Simulation summary

| compound | symmetry | theory | result |
|---|---|---|---|
| Sr(H2PO4)2 | P1 | r2SCAN+rVV10 | energy above the hull (EAH) 0.0 meV atom⁻¹; E<sub>coh</sub> 4.87 eV/atom; density 2.97 g/cm3 |
| Br<sub>6</sub>CuMn<sub>2</sub> | Ibam, #72 | r2SCAN+U+rVV10 | energy above the hull (EAH) 106 meV atom⁻¹; density 4.05 g/cm3 |